Computed values

crystal	symmetry	system	method	remark	result
Al3NP2	P3m1	+0.8% biaxial strain in the (11-20) plane	hybrid DFT (HSE06)	-	computed minimum vertical band gap 0.791 eV
strontium titanium tin oxide Sr2TiSnO6	I4/m	(100) face, 5.7 Å film	WC	doubtful: it includes the strain energy of another functional's geometry	surface energy per unit area 1.01 J/m2